Simulation summary

La2RuIr3P4 (P-4m2), (112) surface, ending in Ir over P | r²SCAN | work function 3.9 eV
GdCd4O10B3 (Cm) | r²SCAN | switching barrier upper bound 326 meV/atom | ideal switching field upper bound 206 MV/cm | non-polar reference's energy above the crystal 326 meV/atom
C6H8O6U (P-1) | r2SCAN+rVV10 | energy above hull 131 meV/atom | cohesive energy 5.20 eV/atom | density 3.21 g/cm³ | formation energy with spin-orbit coupling -1.012 eV/atom
RhPtZnCd intermetallic (Pmmm), on the lattice of RhPtZnIn | BLYP | density of states within about 0.2 eV of the Fermi level 0.474 states/eV per atom
BiCa2PO6 (Cmc2_1) | HSE | volume 14 Å³/atom
W4Cr2Al3C3 (tungsten chromium aluminum carbide) (C2/c) | r²SCAN | site moments (Cr) 2.10 μB
ordered In0.4Al0.6As (I-4m2) | HSE | theoretical band gap 1.7 eV
Pb4Zr3TiO12 (lead zirconium titanium oxide) (Pm) | r²SCAN | largest Pockels coefficient 18.0 pm/V | largest n3r 232 pm/V | largest n3r over the permittivity along the field 6.19 pm/V